{"compound": "Y11Nb3O24", "space_group": "P1", "system": "holes", "method": "HSE06+SOC", "remark": "The holes are so heavy that they may hop rather than move in bands, which the calculation assumes", "thermopower S with 1e+18 carriers/cm³ at 600 K [μV/K]": 777, "thermopower S with 1e+19 carriers/cm³ at 600 K [μV/K]": 578, "thermopower S with 1e+20 carriers/cm³ at 600 K [μV/K]": 380, "thermopower S with 1e+21 carriers/cm³ at 600 K [μV/K]": 178}
{"compound": "2H epsilon-GaSe", "system": "hole carriers", "method": "r2SCAN+SOC", "thermopower S with 1e+18 carriers/cm³ at 600 K [μV/K]": 525, "thermopower S with 1e+19 carriers/cm³ at 600 K [μV/K]": 328, "thermopower S with 1e+20 carriers/cm³ at 600 K [μV/K]": 149}
{"compound": "AgInGa4Te8", "space_group": "C2, #5", "system": "electron transport", "method": "r2SCAN+SOC", "remark": "The undoped crystal's own electrons and holes change the coefficient by 10 μV/K or more up to 10¹⁸ per cm³ at 600 K and up to 10¹⁹ at 900 K, and the second set's often at heavier doping and lower temperature too. Those values hang on the gap, and on giving electrons and holes the same relaxation time. r2SCAN usually makes a gap too narrow. HSE06 gives these bands a gap of 0.75 eV", "thermopower S with 1e+18 carriers/cm³ at 600 K [μV/K]": -392, "thermopower S with 1e+19 carriers/cm³ at 600 K [μV/K]": -245, "thermopower S with 1e+20 carriers/cm³ at 600 K [μV/K]": -98}
{"compound": "LaPtSbO6", "space_group": "P312, #149", "system": "electron transport", "method": "HSE06+SOC", "thermopower S with 1e+18 carriers/cm³ at 600 K [μV/K]": -762, "thermopower S with 1e+19 carriers/cm³ at 600 K [μV/K]": -564, "thermopower S with 1e+20 carriers/cm³ at 600 K [μV/K]": -368, "thermopower S with 1e+21 carriers/cm³ at 600 K [μV/K]": -184}
{"compound": "PtP2O6F2", "space_group": "P-3, #147", "system": "hole carriers", "method": "r2SCAN+SOC", "remark": "The holes are so heavy that they may hop rather than move in bands, which the calculation assumes", "thermopower S with 1e+18 carriers/cm³ at 600 K [μV/K]": 875, "thermopower S with 1e+19 carriers/cm³ at 600 K [μV/K]": 677, "thermopower S with 1e+20 carriers/cm³ at 600 K [μV/K]": 478, "thermopower S with 1e+21 carriers/cm³ at 600 K [μV/K]": 278}
{"compound": "K2Si4O9", "space_group": "P63/m, #176", "system": "electron transport", "method": "r2SCAN+SOC", "thermopower S with 1e+18 carriers/cm³ at 600 K [μV/K]": -484, "thermopower S with 1e+19 carriers/cm³ at 600 K [μV/K]": -289, "thermopower S with 1e+20 carriers/cm³ at 600 K [μV/K]": -117}
{"compound": "Bi2GeO5", "space_group": "C2/c, #15", "system": "hole carriers", "method": "HSE06+SOC", "remark": "The holes are so heavy that they may hop rather than move in bands, which the calculation assumes", "thermopower S with 1e+18 carriers/cm³ at 600 K [μV/K]": 793, "thermopower S with 1e+19 carriers/cm³ at 600 K [μV/K]": 594, "thermopower S with 1e+20 carriers/cm³ at 600 K [μV/K]": 396, "thermopower S with 1e+21 carriers/cm³ at 600 K [μV/K]": 195}
{"compound": "P2S7", "space_group": "P-1", "system": "holes", "method": "HSE06+SOC", "thermopower S with 1e+18 carriers/cm³ at 600 K [μV/K]": 695, "thermopower S with 1e+19 carriers/cm³ at 600 K [μV/K]": 497, "thermopower S with 1e+20 carriers/cm³ at 600 K [μV/K]": 300, "thermopower S with 1e+21 carriers/cm³ at 600 K [μV/K]": 116}
{"compound": "vacancy-ordered double perovskite Cs2TeBr6", "system": "electron transport", "method": "HSE06+SOC", "thermopower S with 1e+18 carriers/cm³ at 600 K [μV/K]": -600, "thermopower S with 1e+19 carriers/cm³ at 600 K [μV/K]": -402, "thermopower S with 1e+20 carriers/cm³ at 600 K [μV/K]": -212, "thermopower S with 1e+21 carriers/cm³ at 600 K [μV/K]": -61}
{"compound": "As2Se2S", "space_group": "R3m, #160", "system": "electron transport", "method": "HSE06+SOC", "thermopower S with 1e+18 carriers/cm³ at 600 K [μV/K]": -536, "thermopower S with 1e+19 carriers/cm³ at 600 K [μV/K]": -345, "thermopower S with 1e+20 carriers/cm³ at 600 K [μV/K]": -181, "thermopower S with 1e+21 carriers/cm³ at 600 K [μV/K]": -104}
{"compound": "Cu2CdGeSe4", "space_group": "Pc, #7", "system": "hole carriers", "method": "r2SCAN+SOC", "remark": "The undoped crystal's own electrons and holes change the coefficient by 10 μV/K or more up to 10¹⁸ per cm³ at 300 K, up to 10¹⁹ at 600 K and up to 10²⁰ at 900 K, and the second set's often at heavier doping and lower temperature too. Those values, of which some even have their sign reversed, hang on the gap, and on giving electrons and holes the same relaxation time. r2SCAN usually makes a gap too narrow. HSE06 gives these bands a gap of 0.85 eV", "thermopower S with 1e+18 carriers/cm³ at 600 K [μV/K]": -127, "thermopower S with 1e+19 carriers/cm³ at 600 K [μV/K]": 203, "thermopower S with 1e+20 carriers/cm³ at 600 K [μV/K]": 237, "thermopower S with 1e+21 carriers/cm³ at 600 K [μV/K]": 100}
{"compound": "double perovskite Ca2MgTeO6", "system": "hole carriers", "method": "HSE06+SOC", "thermopower S with 1e+18 carriers/cm³ at 600 K [μV/K]": 832, "thermopower S with 1e+19 carriers/cm³ at 600 K [μV/K]": 634, "thermopower S with 1e+20 carriers/cm³ at 600 K [μV/K]": 436, "thermopower S with 1e+21 carriers/cm³ at 600 K [μV/K]": 240}
{"compound": "inverse perovskite Sr3SnO", "system": "electron transport", "method": "HSE06+SOC", "thermopower S with 1e+18 carriers/cm³ at 600 K [μV/K]": -21, "thermopower S with 1e+19 carriers/cm³ at 600 K [μV/K]": -114, "thermopower S with 1e+20 carriers/cm³ at 600 K [μV/K]": -87}
{"compound": "HgCd2S3", "space_group": "Cmc21", "system": "holes", "method": "r2SCAN+SOC", "remark": "The undoped crystal's own electrons and holes change the coefficient by 10 μV/K or more up to 10¹⁸ per cm³ at 900 K, and the second set's often at heavier doping and lower temperature too. Those values hang on the gap, and on giving electrons and holes the same relaxation time. r2SCAN usually makes a gap too narrow. HSE06 gives these bands a gap of 1.60 eV", "thermopower S with 1e+18 carriers/cm³ at 600 K [μV/K]": 671, "thermopower S with 1e+19 carriers/cm³ at 600 K [μV/K]": 473, "thermopower S with 1e+20 carriers/cm³ at 600 K [μV/K]": 280, "thermopower S with 1e+21 carriers/cm³ at 600 K [μV/K]": 114}
{"compound": "Tl3SbS4", "space_group": "P-1, #2", "system": "electron transport", "method": "r2SCAN+SOC", "thermopower S with 1e+18 carriers/cm³ at 600 K [μV/K]": -536, "thermopower S with 1e+19 carriers/cm³ at 600 K [μV/K]": -341, "thermopower S with 1e+20 carriers/cm³ at 600 K [μV/K]": -165, "thermopower S with 1e+21 carriers/cm³ at 600 K [μV/K]": -61}
{"compound": "KCuO2", "space_group": "Cmcm", "system": "electrons", "method": "r2SCAN+SOC", "remark": "The undoped crystal's own electrons and holes change the coefficient by 10 μV/K or more up to 10¹⁸ per cm³ at 900 K, and the second set's often at heavier doping and lower temperature too. Those values hang on the gap, and on giving electrons and holes the same relaxation time. r2SCAN usually makes a gap too narrow. HSE06 gives these bands a gap of 2.97 eV", "thermopower S with 1e+18 carriers/cm³ at 600 K [μV/K]": -776, "thermopower S with 1e+19 carriers/cm³ at 600 K [μV/K]": -578, "thermopower S with 1e+20 carriers/cm³ at 600 K [μV/K]": -381, "thermopower S with 1e+21 carriers/cm³ at 600 K [μV/K]": -197}
{"compound": "Cs4KLiGa2F12", "space_group": "R-3m", "system": "holes", "method": "HSE06+SOC", "remark": "The holes are so heavy that they may hop rather than move in bands, which the calculation assumes", "thermopower S with 1e+18 carriers/cm³ at 600 K [μV/K]": 866, "thermopower S with 1e+19 carriers/cm³ at 600 K [μV/K]": 668, "thermopower S with 1e+20 carriers/cm³ at 600 K [μV/K]": 470, "thermopower S with 1e+21 carriers/cm³ at 600 K [μV/K]": 271}
{"compound": "alpha-MoSi2", "space_group": "I4/mmm, #139", "system": "electron transport", "method": "r2SCAN+SOC", "remark": "The undoped crystal's own electrons and holes change the coefficient by 10 μV/K or more up to 10²¹ per cm³ at 300 K, up to 10²¹ at 600 K and up to 10²¹ at 900 K, and the second set's often at heavier doping and lower temperature too. Those values hang on the overlap, and on giving electrons and holes the same relaxation time. HSE06 gives these bands no gap", "thermopower S with 1e+18 carriers/cm³ at 600 K [μV/K]": 0, "thermopower S with 1e+19 carriers/cm³ at 600 K [μV/K]": 0, "thermopower S with 1e+20 carriers/cm³ at 600 K [μV/K]": 0, "thermopower S with 1e+21 carriers/cm³ at 600 K [μV/K]": -2}
{"compound": "Cs3OCl", "space_group": "Pnma", "system": "electrons", "method": "HSE06+SOC", "thermopower S with 1e+18 carriers/cm³ at 600 K [μV/K]": -458, "thermopower S with 1e+19 carriers/cm³ at 600 K [μV/K]": -265, "thermopower S with 1e+20 carriers/cm³ at 600 K [μV/K]": -100}
{"compound": "Sr2CaWO6", "space_group": "P21/c", "system": "holes", "method": "HSE06+SOC", "remark": "The holes are so heavy that they may hop rather than move in bands, which the calculation assumes", "thermopower S with 1e+18 carriers/cm³ at 600 K [μV/K]": 869, "thermopower S with 1e+19 carriers/cm³ at 600 K [μV/K]": 670, "thermopower S with 1e+20 carriers/cm³ at 600 K [μV/K]": 472, "thermopower S with 1e+21 carriers/cm³ at 600 K [μV/K]": 273}
{"compound": "Sr6CaHf(BO3)6", "space_group": "R-3", "system": "electrons", "method": "r2SCAN+SOC", "thermopower S with 1e+18 carriers/cm³ at 600 K [μV/K]": -650, "thermopower S with 1e+19 carriers/cm³ at 600 K [μV/K]": -452, "thermopower S with 1e+20 carriers/cm³ at 600 K [μV/K]": -261, "thermopower S with 1e+21 carriers/cm³ at 600 K [μV/K]": -100}
{"compound": "Sr(BF4)2", "space_group": "P-3m1, #164", "system": "electron transport", "method": "HSE06+SOC", "thermopower S with 1e+18 carriers/cm³ at 600 K [μV/K]": -537, "thermopower S with 1e+19 carriers/cm³ at 600 K [μV/K]": -340, "thermopower S with 1e+20 carriers/cm³ at 600 K [μV/K]": -158, "thermopower S with 1e+21 carriers/cm³ at 600 K [μV/K]": -45}
{"compound": "MgGeSe2", "space_group": "P-3m1, #164", "system": "hole carriers", "method": "HSE06+SOC", "thermopower S with 1e+18 carriers/cm³ at 600 K [μV/K]": 649, "thermopower S with 1e+19 carriers/cm³ at 600 K [μV/K]": 451, "thermopower S with 1e+20 carriers/cm³ at 600 K [μV/K]": 254, "thermopower S with 1e+21 carriers/cm³ at 600 K [μV/K]": 79}
{"compound": "orthorhombic LaInO3", "system": "hole carriers", "method": "r2SCAN+SOC", "thermopower S with 1e+18 carriers/cm³ at 600 K [μV/K]": 751, "thermopower S with 1e+19 carriers/cm³ at 600 K [μV/K]": 553, "thermopower S with 1e+20 carriers/cm³ at 600 K [μV/K]": 360, "thermopower S with 1e+21 carriers/cm³ at 600 K [μV/K]": 192}
{"compound": "ZnInGaSe4", "space_group": "I-4, #82", "system": "hole carriers", "method": "HSE06+SOC", "thermopower S with 1e+18 carriers/cm³ at 600 K [μV/K]": 615, "thermopower S with 1e+19 carriers/cm³ at 600 K [μV/K]": 418, "thermopower S with 1e+20 carriers/cm³ at 600 K [μV/K]": 233, "thermopower S with 1e+21 carriers/cm³ at 600 K [μV/K]": 96}
{"compound": "CuScS2", "space_group": "P3m1, #156", "system": "electron transport", "method": "r2SCAN+SOC", "remark": "The undoped crystal's own electrons and holes change the coefficient by 10 μV/K or more up to 10¹⁸ per cm³ at 900 K, and the second set's often at heavier doping and lower temperature too. Those values hang on the gap, and on giving electrons and holes the same relaxation time. r2SCAN usually makes a gap too narrow. HSE06 gives these bands a gap of 1.89 eV", "thermopower S with 1e+18 carriers/cm³ at 600 K [μV/K]": -692, "thermopower S with 1e+19 carriers/cm³ at 600 K [μV/K]": -494, "thermopower S with 1e+20 carriers/cm³ at 600 K [μV/K]": -299, "thermopower S with 1e+21 carriers/cm³ at 600 K [μV/K]": -133}
{"compound": "Ag2BeGeS4", "space_group": "I-4, #82", "system": "hole carriers", "method": "r2SCAN+SOC", "thermopower S with 1e+18 carriers/cm³ at 600 K [μV/K]": 793, "thermopower S with 1e+19 carriers/cm³ at 600 K [μV/K]": 595, "thermopower S with 1e+20 carriers/cm³ at 600 K [μV/K]": 396, "thermopower S with 1e+21 carriers/cm³ at 600 K [μV/K]": 200}
{"compound": "SrTa2N4", "space_group": "Cmcm", "system": "electrons", "method": "r2SCAN+SOC", "remark": "The undoped crystal's own electrons and holes change the coefficient by 10 μV/K or more up to 10¹⁸ per cm³ at 600 K and up to 10¹⁹ at 900 K, and the second set's often at heavier doping and lower temperature too. Those values hang on the gap, and on giving electrons and holes the same relaxation time. r2SCAN usually makes a gap too narrow. HSE06 gives these bands a gap of 1.15 eV", "thermopower S with 1e+18 carriers/cm³ at 600 K [μV/K]": -477, "thermopower S with 1e+19 carriers/cm³ at 600 K [μV/K]": -312, "thermopower S with 1e+20 carriers/cm³ at 600 K [μV/K]": -134}
{"compound": "WMo3Se4S4", "space_group": "P3m1, #156", "system": "electron transport", "method": "r2SCAN+SOC", "remark": "The undoped crystal's own electrons and holes change the coefficient by 10 μV/K or more up to 10¹⁸ per cm³ at 600 K and up to 10¹⁹ at 900 K, and the second set's often at heavier doping and lower temperature too. Those values hang on the gap, and on giving electrons and holes the same relaxation time. r2SCAN usually makes a gap too narrow. HSE06 gives these bands a gap of 0.90 eV", "thermopower S with 1e+18 carriers/cm³ at 600 K [μV/K]": -498, "thermopower S with 1e+19 carriers/cm³ at 600 K [μV/K]": -338, "thermopower S with 1e+20 carriers/cm³ at 600 K [μV/K]": -146, "thermopower S with 1e+21 carriers/cm³ at 600 K [μV/K]": -69}
{"compound": "BaIr4S8", "space_group": "C2/m", "system": "electrons", "method": "HSE06+SOC", "thermopower S with 1e+18 carriers/cm³ at 600 K [μV/K]": -692, "thermopower S with 1e+19 carriers/cm³ at 600 K [μV/K]": -494, "thermopower S with 1e+20 carriers/cm³ at 600 K [μV/K]": -298, "thermopower S with 1e+21 carriers/cm³ at 600 K [μV/K]": -118}
{"compound": "NaCl-type TmP", "system": "hole carriers", "method": "r2SCAN+SOC", "remark": "The undoped crystal's own electrons and holes change the coefficient by 10 μV/K or more up to 10²¹ per cm³ at 300 K, up to 10²¹ at 600 K and up to 10²¹ at 900 K, and the second set's often at heavier doping and lower temperature too. Those values, of which some even have their sign reversed, hang on the overlap, and on giving electrons and holes the same relaxation time. r2SCAN can close a real gap. In the DFT code and without spin-orbit coupling, HSE06 gives these bands no gap", "thermopower S with 1e+18 carriers/cm³ at 600 K [μV/K]": -9, "thermopower S with 1e+19 carriers/cm³ at 600 K [μV/K]": -9, "thermopower S with 1e+20 carriers/cm³ at 600 K [μV/K]": -7, "thermopower S with 1e+21 carriers/cm³ at 600 K [μV/K]": 17}
{"compound": "GeSiS3", "space_group": "P21/c, #14", "system": "electron transport", "method": "r2SCAN+SOC", "thermopower S with 1e+18 carriers/cm³ at 600 K [μV/K]": -526, "thermopower S with 1e+19 carriers/cm³ at 600 K [μV/K]": -330, "thermopower S with 1e+20 carriers/cm³ at 600 K [μV/K]": -153}